Formula  Symmetry  Functional  Remark  Result
tetragonal Ba₂LuNbO₆  I4/m  r2SCAN  -  unit-cell volume 294.8 Å³; number of atoms in the cell 20
tetragonal Ta₈CoNi₃  P422  PBE  -  cell volume 188.3 Å³; number of formula units Z 1
spinel CdIn₂O₄  -  PBE  -  cell volume (Z = 8) 812.6 Å³; volume per atom 14.51 Å³
tetragonal KScNb₂O₆  I4̄2m  LDA  -  unit cell volume 230.6 Å³; number of formula units Z 2
hexagonal Pd₂Ge  P6₃/mmc  revPBE  -  volume of the unit cell (6 atoms) 93.70 Å³
LiPaPt6  P4/mmm  r2SCAN  -  cell volume (8 atoms) 129.8 Å³
tetragonal CoSi₂  I4/mcm  HSEsol  -  unit-cell volume 137.7 Å³; number of formula units Z 4
rock-salt KCl  Fm3̄m  PBE0  -  unit cell volume (8 atoms) 254.9 Å³; volume per atom 31.86 Å³
SrLa4Y3Te8  R-3m  r2SCAN+rVV10  -  cell volume (hexagonal axes) 1539 Å³; number of atoms in the cell 48
tetragonal Rb₄GaI₅  I4  r2SCAN  -  cell volume (Z = 2) 965.2 Å³
Sr4Zn2SbP3  Cm  MACE-MPA-0 (machine-learned potential)  -  conventional cell volume 542.9 Å³; number of formula units Z 2; volume per atom 27.15 Å³
monoclinic LiGa₂Al₃Te₂Se₆  C2  r2SCAN+rVV10  -  conventional cell volume 720.2 Å³; number of formula units Z 2; volume per atom 25.72 Å³
tetragonal NaHS  P4/nmm  BEEF-vdW  doubtful: it relaxed to a cell whose proportions differ from the given one's by over 8%  unit-cell volume 134.0 Å³; number of formula units Z 2
Mn₅Si₃O₁₂ garnet  -  BLYP  -  cell volume 1752 Å³; number of atoms in the cell 160
SnSiO4  F-43m  PBE+U  -  unit cell volume 546.7 Å³; number of formula units Z 4
anatase-type ZrO₂  -  PET-OMAD-S (machine-learned potential)  -  cell volume (Z = 4) 169.9 Å³